When unstrained AlSb (sphalerite, F-43m) is measured, the bulk modulus is 59.3 GPa (300 K, from elastic constants, ultrasonic wave propagation). According to GGA-PBEsol, zincblende AlSb ((001) in-plane biaxial strain of +1.5%) has a bulk modulus of 51 GPa.
According to GGA-PBE, H1 N2 O2 V3 (No. 187) has a bulk modulus of 250 GPa.
According to r2SCAN+rVV10, Te3 Tl4 Zn1 (No. 45) has a bulk modulus of 25 GPa.
Experimentally, YAlO3 (GdFeO3-type perovskite, Pnma) has a bulk modulus of 192 GPa (isothermal, from high-pressure compression). At the GGA-PBE level, hexagonal YAlO$_{3}$ shows a bulk modulus of 171 GPa.
At the r2SCAN+rVV10 level, Ba1 Br4 Li2 (No. 121) shows a bulk modulus of 22 GPa.
At the r2SCAN+U level, ilmenite-type NiMnO$_{3}$ shows a bulk modulus of 206 GPa.
As measured, Ir (Fm-3m) has a bulk modulus of 355 GPa (fcc, 300 K). At the MACE-MPA-0 (machine-learned potential) level, fcc Ir (No. 225) shows a bulk modulus of 447 GPa.
According to PET-OMAD-S (machine-learned potential), La1 Nb2 O8 Y1 (No. 5) has a bulk modulus of 131 GPa.
According to PET-OMat-S (machine-learned potential), Al1 Ba4 Fe1 Nb2 O12 (No. 38) (remark: doubtful) has a bulk modulus of 135 GPa.
At the GGA-PBE level, CrIr3 (Pm-3m) shows a bulk modulus of 311 GPa.
According to r²SCAN, Re3 Ta1 (No. 225) has a bulk modulus of 338 GPa.
According to GGA-PBE, Mo2 Ta1 (No. 139) (fixed WMo$_{2}$ cell) has a bulk modulus of 280 GPa.
According to r²SCAN, Os1 Re1 Y1 (No. 156) has a bulk modulus of 218 GPa.
At the r²SCAN level, Ag1 Al1 Lu1 (No. 189) shows a bulk modulus of 85 GPa.
According to PET-OMAD-S (machine-learned potential), TiNi2Al (Fm-3m) has a bulk modulus of 164 GPa.
At the r²SCAN level, NaPaN2 (I41/amd) (no spin) shows a bulk modulus of 138 GPa.
According to r2SCAN+rVV10, H1 O2 V1 (No. 31) has a bulk modulus of 156 GPa.
As measured, NaCl (Fm-3m) has a bulk modulus of 23.8 GPa (halite, static compression). At the DFT-LDA level, B1 NaCl shows a bulk modulus of 32 GPa.
According to PET-MAD-S 1.6 (machine-learned potential), TiNbTaAl5 (P4/mmm) has a bulk modulus of 121 GPa.
At the r2SCAN+U level, F6 Li2 Ni1 (No. 162) shows a bulk modulus of 68 GPa.
At the GGA-PBEsol level, B2 ScIr (Pm-3m) shows a bulk modulus of 184 GPa.
According to GGA-PBEsol, ordered Zn$_{0.25}$Hg$_{0.75}$Te (No. 215) has a bulk modulus of 44 GPa.
According to Stillinger-Weber (force field), Hg4Te3S (P-43m) has a bulk modulus of 47 GPa.
At the MACE-MPA-0 (machine-learned potential) level, Co1 Cu1 Ge1 Si1 (No. 6) shows a bulk modulus of 124 GPa.
According to PET-MAD-S 1.6+D3(BJ) (machine-learned potential), C2 Ge1 Pb1 (No. 115) has a bulk modulus of 131 GPa.
According to SevenNet-l3i5 (machine-learned potential), C1 Mo1 W1 (No. 160) has a bulk modulus of 240 GPa.
At the rev-vdW-DF2 level, ZrSSe (P3m1) shows a bulk modulus of 35 GPa.
According to r²SCAN, B1 Be1 La1 Os3 (No. 194) has a bulk modulus of 222 GPa.
At the MACE-MPA-0 (machine-learned potential) level, I1 O3 Rb1 (No. 160) shows a bulk modulus of 18 GPa.
According to GGA-PBEsol, LiGaSe2 (I-42d) has a bulk modulus of 39 GPa.
As measured, SnS2 (P-3m1) has a bulk modulus of 27.9 GPa. At the PBE+D3(BJ) level, 2H-SnS$_{2}$ shows a bulk modulus of 37 GPa.
At the GGA-PBEsol level, Sr2NCl (R-3m) shows a bulk modulus of 53 GPa.